Within r2SCAN+rVV10, orthorhombic VF5 (Pnma) (remark: has imaginary modes; without LO-TO splitting) is found to have a highest Γ-point phonon frequency of 828 1/cm.